Calculated properties

When a sheet of SnGeRhVTe6 is calculated with DFT (PBE) (remark: doubtful), the WF is 4.76 eV.
We ran DFT (PBEsol) on La2ReO6 (P21/c) and found that its calculated density is 7.11 g/cc and its density of states at the Fermi energy is 0.47 per eV per atom.
We ran hybrid DFT (HSE06) on CsAu3Se2 (P-3m1) and found that its calculated Eg^dir is 3.35 eV, its calculated density is 7.09 g/cc and its signed distance to the hull of all other phases (positive above) is -58 meV atom⁻¹.
When TmHf4Ni5 (Amm2) is calculated with DFT (r2SCAN), the V/N is 16.4 Å³/atom.
As measured, Ni3Si (Pm-3m) has a Young's modulus of 139.3 GPa. When L12 Ni3Si is calculated with PET-OMAD-S (machine-learned potential), the isotropic shear modulus μ (Hill approximation) is 108.6 GPa, the polycrystalline Young's modulus (Hill) is 282.9 GPa, the elastic stiffness constant C11 is 347.2 GPa, the elastic stiffness constant C12 is 184.9 GPa, the elastic stiffness constant C44 is 132.0 GPa and the Poisson's ratio from the Hill-averaged bulk and shear moduli is 0.303.
When Cs4Pb4Sn5 (I4mm) is calculated with DFT (r2SCAN), the formation energy from the elements is -0.31 eV/atom.
When SrNb3Sn5 (P6/mmm) is calculated with DFT (r2SCAN), the maximum phonon frequency ω_max at the Gamma point (no NAC) is 236 cm^-1, the minimum optical vibrational frequency is 25 cm^-1 and the ν(Sr) for oscillation in unison with its own images is 62 cm^-1.
We ran DFT (PBEsol) on AuBaAs (P-6m2) and found that its calculated energy gap is 0.00 eV.
When WIrB (Pnma) is calculated with DFT (PBE), the calculated density is 17.52 g/cc, the signed distance to the hull of all other phases (positive above) is 127 meV atom⁻¹, the cohesive energy Ec is 7.56 eV/atom and the density of states at the Fermi energy is 0.31 per eV per atom.
We ran DFT (PBEsol) on TiMo2Al (P4/mmm) and found that its ρ0λ averaged over transport directions is 10.21 10⁻¹⁶ Ω m², its in-plane ρλ product is 18.07 10⁻¹⁶ Ω m², its ρλ along the c-axis is 5.463 10⁻¹⁶ Ω m², its Poisson's ratio from the Hill-averaged bulk and shear moduli is 0.303, its longitudinal acoustic velocity (polycrystalline average) is 6.138 km s⁻¹ and its transverse wave speed cT in a polycrystalline solid is 3.265 km s⁻¹.
We ran DFT (r2SCAN) on PmTl6In (P4/mmm) and found that its formation energy from the elements is -0.15 eV/atom.
We ran DFT (PBEsol) on B2 YAu (Pm-3m) and found that its electronic DOS in a window of about ±0.2 eV centered on the Fermi energy is 0.609 states/eV per atom, its mean Fermi speed is 6.091 10⁵ m/s, its intraband plasma frequency ωp (isotropic average) is 5.377 eV and its ρ0λ averaged over transport directions is 11.84 10⁻¹⁶ Ω m².